DFT results

formula & symmetry & functional & elastic constant (C11) [GPa] & elastic constant (C12) [GPa] & elastic constant (C13) [GPa] & elastic constant (C22) [GPa] & elastic constant (C23) [GPa] & elastic constant (C33) [GPa] \\
\hline
CsRbZnSn & P2_1/m, no. 11 & r2SCAN & 22.4 & 6.0 & 11.3 & 20.2 & 13.0 & 18.5 \\